Computed values

crystal; symmetry; method; result; observed
trigonal CuAsS; No. 164; r2SCAN; "density ρ 4.912 g cm⁻³; mean distance to the closest neighbouring atom 2.262 Å; a 3.758 Å; c-axis lattice parameter 9.428 Å; average distance from the S site to its 4 nearest neighbors 2.236 Å"; CuAsS (lautite, Pna21): density = 4.878 g/cm³ (from X-ray cell)
triclinic Ca₇Cr₄O₁₆(PO₄)₂; No. 1; r2SCAN+U; "density ρ 2.85 g cm⁻³; energy relative to competing phases 67 meV per atom"; -
LaAu2AlSn; P4/nmm; r2SCAN; density ρ 10 g cm⁻³; -
tetragonal La₂Pt₄AuGe₃; No. 115; r2SCAN; density ρ 12.3 g cm⁻³; -
tetragonal Sr₃FeRhO₇; No. 107; r2SCAN+U; density ρ 5.75 g cm⁻³; -
HoCoC2; Amm2; r2SCAN; "density ρ 8.80 g cm⁻³; energy relative to competing phases -65 meV per atom; DOS at E_F 0.35 per eV per atom"; -
V2OSe2; I4/mmm; r2SCAN; "density ρ 4.77 g cm⁻³; energy relative to competing phases 62 meV per atom; cohesive energy E_c 4.94 eV/atom; DOS at E_F 0.40 per eV per atom"; -
Fe7CoN2; Fm-3m; r2SCAN; density ρ 7.33 g cm⁻³; -